Simulation summary

Task: estimate the r²SCAN result for NiV$_{2}$ in No. 69.
Answer: average QTAIM atomic volume of V 11.6 Å^3 and average QTAIM atomic volume of Ni 13.3 Å^3